First-principles data

Calculations on Y2Ni2Zn3 (space group C2/m) with DFT-r2SCAN yield an elastic constant C46 of 4.0 GPa.
With DFT-r2SCAN, we obtain for FeGe2 (space group P42/mnm) an elastic constant C11 of 159 GPa, an elastic constant C12 of 125 GPa, an elastic constant C13 of 37.3 GPa, an elastic constant C33 of 185 GPa, an elastic constant C44 of 75.5 GPa and an elastic constant C66 of 174 GPa.
With r2SCAN+rVV10, we obtain for C11H12Cl2 (space group P-1) an elastic constant C44 of 8.1 GPa, an elastic constant C55 of 6.0 GPa, an elastic constant C66 of 6.4 GPa, an elastic constant C14 of -1.6 GPa, an elastic constant C15 of 3.4 GPa and an elastic constant C16 of 0.3 GPa.
With DFT-r2SCAN, we obtain for Y4CuAu3 (space group Pmm2) an elastic constant C11 of 104 GPa, an elastic constant C12 of 63.5 GPa, an elastic constant C13 of 67.1 GPa, an elastic constant C22 of 122 GPa, an elastic constant C23 of 77.8 GPa and an elastic constant C33 of 125 GPa.
Calculations on Ba2LaAg5S6 (space group C2/m) with DFT-r2SCAN yield an elastic constant C46 of 1.4 GPa.
Calculations on BiAuO3 (space group Pnma) with r2SCAN+rVV10 yield an elastic constant C44 of 55.9 GPa, an elastic constant C55 of 9.3 GPa and an elastic constant C66 of 28.1 GPa.
Calculations on C10H22Br2N2 (space group C2/c) with r2SCAN+rVV10 yield an elastic constant C11 of 17.8 GPa, an elastic constant C12 of 10.0 GPa, an elastic constant C13 of 7.3 GPa, an elastic constant C22 of 25.7 GPa, an elastic constant C23 of 11.6 GPa and an elastic constant C33 of 19.4 GPa.
With DFT-r2SCAN, we obtain for Sr2Ir2CuSi3 (space group Amm2) an elastic constant C11 of 222 GPa, an elastic constant C12 of 82.6 GPa, an elastic constant C13 of 63.6 GPa, an elastic constant C22 of 194 GPa, an elastic constant C23 of 68.2 GPa and an elastic constant C33 of 167 GPa.
With r2SCAN+rVV10, we obtain for InGaBi (space group P21/m) an elastic constant C11 of 71.9 GPa, an elastic constant C12 of 40.0 GPa, an elastic constant C13 of 31.9 GPa, an elastic constant C22 of 69.6 GPa, an elastic constant C23 of 36.4 GPa and an elastic constant C33 of 65.0 GPa.
With DFT-r2SCAN, we obtain for Ti3Ta2B6 (space group Cmmm) an elastic constant C11 of 572 GPa, an elastic constant C12 of 104 GPa, an elastic constant C13 of 150 GPa, an elastic constant C22 of 543 GPa, an elastic constant C23 of 125 GPa and an elastic constant C33 of 470 GPa.
Calculations on MoOF3 (space group Cm) with r2SCAN+U+rVV10 yield an elastic constant C44 of 27.5 GPa, an elastic constant C55 of 114 GPa, an elastic constant C66 of 27.0 GPa, an elastic constant C15 of 27.0 GPa, an elastic constant C25 of -0.5 GPa and an elastic constant C35 of 28.7 GPa.
Calculations on RbCdIrCl6 (space group P312) with r2SCAN+rVV10 yield an elastic constant C11 of 42.6 GPa, an elastic constant C12 of 22.9 GPa, an elastic constant C13 of 15.2 GPa, an elastic constant C33 of 21.1 GPa, an elastic constant C44 of 9.3 GPa and an elastic constant C15 of -4.4 GPa.